With r2SCAN meta-GGA, we obtain for a random mixed crystal of Ti0.5Re0.5 (P6_3/mmc) (remark: The cell didn't keep the structure that is given, since the atoms of one kind of site moved 0.41 Å together, its atoms lie 0.37 Å (rms) from their sites and it was strained by 11%, so its values are those of a distorted form) a mean lengths of the given structures bonds (Ti–Ti) of 2.89 Å, a mean lengths of the given structures bonds (Ti–Re) of 2.82 Å and a mean lengths of the given structures bonds (Re–Re) of 2.84 Å.